Simulation summary

r2SCAN gives B on Si's site next to La on Hf's site in HfSiO4 (I41/amd) a trap level Et − Ev (0/−) of 0.56 eV and a trap level Et − Ev (−/2−) of 1.10 eV. r²SCAN with HSE06 band edges gives a Mg substitutional on Cu (MgCu) in orthorhombic copper cadmium germanium sulfide (remark: further charges may be stable) a trap level Et − Ev (+/0) of 1.65 eV and a trap depth Ec − Et (+/0) of 0.02 eV. r²SCAN+rVV10 with HSE06 band edges gives a Si substitutional on Ga (SiGa) in GaAlSb2 (#160) a trap level Et − Ev (+/0) of 1.04 eV and a trap depth Ec − Et (+/0) of 0.01 eV. DD-RSH-CAM predicts that an O-site vacancy (VO) in La2OSeF2 (#166) (remark: further charges may be stable) has a trap level Et − Ev (2+/+) of 2.52 eV, a trap depth Ec − Et (2+/+) of 1.99 eV, a trap level Et − Ev (+/−) of 3.59 eV, a trap depth Ec − Et (+/−) of 0.92 eV, a trap level Et − Ev (−/2−) of 4.12 eV and a trap depth Ec − Et (−/2−) of 0.39 eV.